Simulation summary

r²SCAN gives La2Pt3Zn5 (No. 72) a states at Fermi level with spin-orbit coupling of 0.44 per eV per atom and a cohesive energy with spin-orbit coupling of 3.81 eV/atom.
r²SCAN predicts that VAuGa (No. 11) has a states at Fermi level with spin-orbit coupling of 0.29 per eV per atom.
r²SCAN predicts that Rb2Mg5Tl3 (No. 139) has a states at Fermi level with spin-orbit coupling of 0.50 per eV per atom.
r2SCAN+rVV10 gives Ba2SrSn2As4 (No. 12) a states at Fermi level with spin-orbit coupling of 0.12 per eV per atom.
r²SCAN gives BaAu2Ga (No. 59) a states at Fermi level with spin-orbit coupling of 0.46 per eV per atom.
r²SCAN predicts that Pt3AuZn6 (P21/m) has a states at Fermi level with spin-orbit coupling of 0.27 per eV per atom.
r²SCAN predicts that Hf6CoPt2 (No. 38) has a states at Fermi level with spin-orbit coupling of 0.83 per eV per atom and a cohesive energy with spin-orbit coupling of 6.25 eV/atom.
r²SCAN predicts that Sc2Pd8Te (No. 123) has a states at Fermi level with spin-orbit coupling of 0.27 per eV per atom.
r²SCAN gives BaAuSi (No. 187) a states at Fermi level with spin-orbit coupling of 0.75 per eV per atom.
r²SCAN gives La4CuSn8 (Pmm2) a states at Fermi level with spin-orbit coupling of 0.44 per eV per atom.
r²SCAN gives Ag2CuTe2S6 (No. 12) a states at Fermi level with spin-orbit coupling of 0.30 per eV per atom.
r²SCAN gives YIrIn4Ga (No. 123) a states at Fermi level with spin-orbit coupling of 0.32 per eV per atom.
r²SCAN predicts that HfAuGe2 (No. 129) has a states at Fermi level with spin-orbit coupling of 0.37 per eV per atom.
r²SCAN predicts that ScZr3C2Te2 (No. 156) has a states at Fermi level with spin-orbit coupling of 0.34 per eV per atom.
r2SCAN+U+rVV10 predicts that TlBaCu2Cl6 (No. 15) has a states at Fermi level with spin-orbit coupling of 0.11 per eV per atom.
r²SCAN gives LaY3Pt8 (No. 156) a states at Fermi level with spin-orbit coupling of 0.48 per eV per atom and a cohesive energy with spin-orbit coupling of 5.86 eV/atom.
r²SCAN gives cubic Laves phase YbFe2 (Fd-3m) a states at Fermi level with spin-orbit coupling of 1.42 per eV per atom.
r²SCAN gives Mg3Sn5 (Cmmm) a states at Fermi level with spin-orbit coupling of 0.42 per eV per atom.
r²SCAN gives BaGa4Sn12 (No. 204) a states at Fermi level with spin-orbit coupling of 0.47 per eV per atom.
r²SCAN predicts that BaAlSn2 (No. 63) has a states at Fermi level with spin-orbit coupling of 0.37 per eV per atom.
r²SCAN gives Pt2SnSe3 (No. 164) a states at Fermi level with spin-orbit coupling of 0.49 per eV per atom.
r²SCAN predicts that HfGaAl (No. 65) has a states at Fermi level with spin-orbit coupling of 0.27 per eV per atom.
r2SCAN+rVV10 gives La6As2P3Te (No. 12) a states at Fermi level with spin-orbit coupling of 0.21 per eV per atom.
r²SCAN predicts that La2Ni4BiSb3 (No. 115) has a states at Fermi level with spin-orbit coupling of 0.46 per eV per atom.